First-principles data

| Crystal | Functional | Remark | Film electronic permittivity (out-of-plane) |
|---|---|---|---|
| P63mc AlN(10-10) on Im-3m W(100) | r²SCAN+rVV10 | this method missed its lab check | 4.20 |
| P31c Si3N4(10-10) on Im-3m Nb(110) | r²SCAN+rVV10 | this method missed its lab check | 4.07 |